RbH3 (space group R3m) was studied in r2SCAN meta-GGA, where its enthalpy of formation equals -0.08 eV/atom.

Within r2SCAN shifted to the HSE06 gap, orthorhombic strontium calcium zinc oxide SrCa2ZnO4 (space group Cmcm, #63) is found to have a long-wavelength refractive index of 1.85, an electronic dielectric constant of 3.43, a refractive index at 589 nm of 1.89, a birefringence in the long-wavelength limit of 0.030, a birefringence at 589 nm of 0.032 and an Abbe's number of 37.

monoclinic nickel titanium sulfide NiTi4S8 (space group C2/m, #12) was studied in PBEsol+DMFT at 600 K with a fixed double counting, paramagnetic, where its DMFT-calculated electronic gap of the paramagnet equals 0.0 eV, its DFT+DMFT mass enhancement factor equals 1.46, its linear specific-heat coefficient γ (DMFT, per f.u.) equals 11.7 mJ/(mol K²), its largest DMFT instantaneous on-site magnetic moment (z component) equals 1.49 μ_B and its maximum persistent local magnetic moment along one axis in the paramagnetic state (DMFT) equals 0.36 μ_B.

Within r2SCAN with HSE06 band edges, N on O's site in LaVO4 (space group P21/c) (site 4e at 0.34 0.61 0.02) (remark: further charges may be stable) is found to have a 300 K emission peak width (FWHM) for capture of a CBM electron by the 0 charge state of 0.70 eV.

Within DFT (PBEsol), a (110) slab of lithium cadmium antimonide Li2CdSb (≈7-Å-thick layer) is found to have a unit-cell edge length a of 4.737 Å, a lattice parameter b of 6.699 Å, a mean distance to the closest neighbouring atom of 2.855 Å and a geometric thickness (center to center of the outermost atoms) of 4.891 Å.

Within r2SCAN meta-GGA, cubic La-Rh-Bi compound LaRh4Bi (space group F-43m, #216) is found to have a volume-normalised absorption cross-section of a small spherical particle in water over 400–700 nm of 15 μm²/μm³ and a volume-normalised absorption cross-section of a small spherical particle in water over 700–1350 nm of 2.9 μm²/μm³.

monoclinic PuICl6 (space group C2/m, #12) was studied in r2SCAN+rVV10, where its n-type DOS effective mass equals 12 mₑ, its CB effective density of states at 300 K equals 1.1e+21 per cm³, its ΔE to next CB (same spin) equals 0.00 eV, its effective hole mass equals 3.3 mₑ, its valence band DOS mass equals 7.3 mₑ and its effective density of states in the valence band at 300 K equals 4.9e+20 per cm³.

Within PBE+D3, gamma-Ni31Si12 is found to have an elastic stiffness coefficient c33 of 330 GPa, an elastic stiffness coefficient c44 of 66.9 GPa and an elastic stiffness coefficient c66 of 79.4 GPa.

tetragonal NiAlTeO6 (space group P42nm, #102) was studied in r2SCAN+U, where its magnitude of the spin contribution to the nickel magnetic moment in the presence of SOC equals 1.03 μ_B.

Within HSE06 hybrid DFT, the (0001) surface of Cs2Cu3SnF12 (space group R-3m) (ending in 3 F over 3 Cu, from the bulk band edges) is found to have a CBM depth below vacuum of 3.52 eV.

triclinic C17H16O5 (space group P-1, #2) was studied in HSE06 hybrid DFT, where its computed E_gap equals 2.61 eV.

rhombohedral Ni-Pt compound NiPt (space group R-3m, #166) (double counting: fixed, bands: pbesol, kelvin: 600) was studied in PBEsol+DMFT at 600 K with a fixed double counting, where its magnetic-ion PDOS normalized to the total DOS at the poorer DMFT gap edge (0 when the gap is absent or determined by a wide band) equals 0.00 %.

Within r2SCAN+rVV10 with HSE06 band edges, a Si atom occupying a N lattice site in triclinic C17H16N2 (space group P-1, #2) (Wyckoff 2i, x = 0.17, y = 0.87, z = 0.19, at equilibrium with the decomposition phases) is found to have a formation energy at the VBM for charge state +1 of 4.08 eV, a formation energy at the VBM for charge state 0 of 4.62 eV and a formation energy at the VBM for charge state -1 of 6.97 eV.

monoclinic cobalt manganese telluride CoMn2Te4 (space group C2/m, #12) was studied in r2SCAN meta-GGA, where its elastic stiffness C46 equals 2.4 GPa.

Within r2SCAN with HSE06 band edges, a Ni atom occupying a Ti lattice site in rhombohedral barium titanium oxide (under the most favorable growth conditions for the defect) is found to have a formation energy at the VBM for charge state -1 of 2.80 eV, a formation energy at the VBM for charge state -2 of 3.93 eV and a formation energy at the VBM for charge state -4 of 12.24 eV.

Ge on In's site next to Sn on In's site in bixbyite In2O3 (space group Ia-3) was studied in HSE06 hybrid DFT (remark: shallow levels aren't counted), where its energetically favoured charge state throughout the gap equals 2 e.

Within r2SCAN meta-GGA, rhombohedral Co-Ni compound Co3Ni (space group R-3m, #166) is found to have a density of states at the Fermi level of 0.81 per eV per atom.

monoclinic Sc-Pd-Ga compound Sc3PdGa3 (space group C2/m, #12) was studied in r2SCAN meta-GGA, where its ε_2 at 0.5 eV excluding the intraband (Drude) term equals 62, its ε_2 at 0.75 eV excluding the intraband (Drude) term equals 50, its ε_2 at 1 eV excluding the intraband (Drude) term equals 39, its ε_2 at 1.25 eV excluding the intraband (Drude) term equals 31, its ε_2 at 1.5 eV excluding the intraband (Drude) term equals 21 and its ε_2 at 2 eV excluding the intraband (Drude) term equals 14.

MnGaSi (space group I4/mmm) was studied in r2SCAN meta-GGA, where its volume-normalised absorption cross-section of a small spherical particle in water over 400–700 nm equals 6.4 μm²/μm³ and its volume-normalised absorption cross-section of a small spherical particle in water over 700–1350 nm equals 6.2 μm²/μm³.

tetragonal ordered CuIn0.5Ga0.5Te2 (space group I-4, #82) was studied in r2SCAN+rVV10 and r2SCAN, where its highest longitudinal piezoelectric constant e equals 0.03 C/m2, its longitudinal d_max equals 0.4 pC/N, its maximum shear piezoelectric charge constant equals 1.0 pC/N, its absolute value of the hydrostatic piezoelectric charge coefficient equals 0.0 pC/N, its maximum longitudinal piezoelectric voltage coefficient g_33* equals 3.7 mV m/N and its max. thickness-mode k² equals 0.0 %.

cubic Mg-Ir-Ga compound Mg3Ir2Ga (space group Fd-3m, #227) was studied in r2SCAN meta-GGA, where its zz component of the Mg electric-field-gradient tensor in its principal axis system equals -2.79 ×10²¹ V/m², its electric field gradient asymmetry η at the magnesium nucleus equals 0.27, its absolute value of the nuclear quadrupole coupling constant of magnesium equals 13.4 MHz, its highest-frequency Mg NQR line equals 3.97 MHz, its zz component of the Ga electric-field-gradient tensor in its principal axis system equals -5.03 ×10²¹ V/m² and its electric field gradient asymmetry η at the gallium nucleus equals 0.00.

Within r2SCAN meta-GGA, cubic yttrium indium boride Y3InB (space group Pm-3m, #221) is found to have a PDOS(E_F) of yttrium 4d orbitals per eV per atom of Y of 0.85, a PDOS(E_F) of indium 5s orbitals per eV per atom of In of 0.007, a PDOS(E_F) of indium 5p orbitals per eV per atom of In of 0.89 and a PDOS(E_F) of boron 2p orbitals per eV per atom of B of 1.17.

vacancy-ordered double perovskite cesium hexachlorostannate(IV) was studied in r2SCAN+rVV10, where its elastic stiffness C11 equals 23.4 GPa, its elastic stiffness C12 equals 11.5 GPa and its elastic stiffness C44 equals 10.9 GPa.

Electrons in the conduction band of tetragonal hafnium zirconium palladium antimonide Hf2ZrPd4Sb4 (space group I-42m, #121) was studied in r2SCAN+SOC (remark: The undoped crystal's own electrons and holes change the coefficient by 10 μV/K or more up to 10¹⁹ per cm³ at 900 K, and the second set's often at heavier doping and lower temperature too. Those values hang on the gap, and on giving electrons and holes the same relaxation time. HSE06 gives these bands a gap of 0.93 eV), where its Seebeck coefficient S at T = 300 K and doping concentration 1e+18 cm⁻³ equals -574 μV/K, its Seebeck coefficient S at T = 300 K and doping concentration 1e+19 cm⁻³ equals -378 μV/K, its Seebeck coefficient S at T = 300 K and doping concentration 1e+20 cm⁻³ equals -201 μV/K and its Seebeck coefficient S at T = 300 K and doping concentration 1e+21 cm⁻³ equals -72 μV/K.